Computed values

formula  space group  theory  largest linear electro-optic coefficient [pm/V]  (n³r)_max [pm/V]  max. EO figure of merit n³r/εr (εr parallel to the field) [pm/V]
tetragonal ZnIn₂SnP₄  No. 121  DFT-r2SCAN  2.86  92.2  7.19
tetragonal ZnBeSe₂  No. 115  DFT-r2SCAN  1.07  15.6  1.80
hexagonal Ba₃MgTiWO₉  No. 186  DFT-r2SCAN  1.84  15.7  0.69
tetragonal Mg₂CdZnO₄  No. 121  DFT-r2SCAN  2.61  18.4  2.50
tetragonal LiGeBO₄  No. 82  DFT-r2SCAN  1.45  7.06  1.14
monoclinic Ag₂TeSe₂S  No. 9  r²SCAN and r²SCAN+rVV10  27.9  1336  61.0
monoclinic Ga₂TeSeS  No. 9  r²SCAN and r²SCAN+rVV10  4.64  84.2  6.94
tetragonal Hg₂SnSiP₄  No. 82  DFT-r2SCAN  5.98  287  16.0
hexagonal SrNb₄O₁₁  No. 182  DFT-r2SCAN  2.67  35.5  0.44
rhombohedral AlN  No. 160  DFT-r2SCAN  1.60  14.2  1.70
trigonal YScCF₂  No. 156  DFT-r2SCAN  4.10  79.3  2.69
tetragonal ordered ZnTe₀.₅S₀.₅  No. 115  DFT-r2SCAN  2.60  45.4  4.52